rhombohedral Hf₂ZrB₆ (R3̄m, No. 166) by r²SCAN (remark: doubtful: it includes the strain energy of another functional's geometry) -> energy of mixing from HfB2 and ZrB2 in the P6/mmm structure 0.198 meV/atom